HSE06+D3 gives Be4PoTe3 (Pmn2_1) a calculated band-gap energy of 2.54 eV.
HSE06 hybrid DFT predicts that Al4SbAs3 (Pmn21) has a calculated band-gap energy of 2.01 eV.
r²SCAN+rVV10 predicts that ZrNi2Si2 (I4/mmm) (+1.5% uniaxial strain along [001], other dimensions held) has a calculated band-gap energy of 0.00 eV.
HSE06+D3 gives a sheet of CrS2 (R3m) (2 layers) a calculated band-gap energy of 1.43 eV.
HSE06 hybrid DFT gives TiRuNi3Al3 (Amm2) (under uniaxial strain of +1.6% in the [100] direction, other dimensions fixed) a calculated band-gap energy of 0.00 eV.
HSE06 hybrid DFT gives Ba2Si5N8 (Pmn21) a calculated band-gap energy of 4.13 eV. Measurements on it find an optical gap of 4.0 eV (approximate, reflection spectra).
vdW-DF2 predicts that TaRu (Pmmn) (at the lattice parameters of MoRu) has a calculated band-gap energy of 0.00 eV.
HSE06 hybrid DFT predicts that BaNdGaO4 (P2_12_12_1) (remark: 4f levels left out) has a calculated band-gap energy of 5.48 eV.
DFT (PBEsol) gives ScPd2Mg2 (P-3m1) (on the lattice of ScPd2In2) a calculated band-gap energy of 0.00 eV.
HSE06 hybrid DFT gives Hf3In2 (R-3m) (P = 2 GPa) a calculated band-gap energy of 0.00 eV.
DFT (PBEsol) predicts that Ca2MgBeSb2H2 (P3m1) (1:1 superlattice) has a calculated band-gap energy of 0.99 eV.
r2SCAN meta-GGA predicts that PbO (P4/nmm) has a calculated band-gap energy of 1.84 eV. Measurements on PbO (P4/nmm) find a band gap of 1.9 eV (litharge (α, tetragonal)).
HSE06 hybrid DFT gives CsLiCdF4 (P2_1/m) a calculated band-gap energy of 6.56 eV.
HSE06 hybrid DFT gives Y2I2Cl (C2/m) a calculated band-gap energy of 0.98 eV.
HSE06 hybrid DFT gives the (100) surface of CsRbCaCl4 (I4mm) (film thickness 10.6 Å) a calculated band-gap energy of 5.92 eV.
GW (G0W0@r²SCAN) predicts that SiP2O7 (P6_3/m) has a calculated band-gap energy of 10.07 eV.
PBE0 gives In3GaSe3S (R3m) a calculated band-gap energy of 1.88 eV.
DFT (PBEsol) predicts that Ta5W (C2/m) has a calculated band-gap energy of 0.00 eV.
r2SCAN meta-GGA predicts that Zn3CdO2S2 (C2) (+3% biaxial strain in the (001) plane) has a calculated band-gap energy of 1.26 eV.
r²SCAN+D3(BJ) gives SO2 (P2_12_12_1) a calculated band-gap energy of 2.90 eV.
HSE06 hybrid DFT predicts that V4C2SnGe (P-3m1) (2:2 superlattice) has a calculated band-gap energy of 0.00 eV.
HSE06 hybrid DFT gives Tl3ErV2O8 (P-3m1) a calculated band-gap energy of 3.96 eV.
HSE06 hybrid DFT gives PrBi2O4I (P4/mmm) (remark: 4f levels left out) a calculated band-gap energy of 2.02 eV.
r2SCAN meta-GGA predicts that Mg2CdO3 (P4/nmm) has a calculated band-gap energy of 1.39 eV.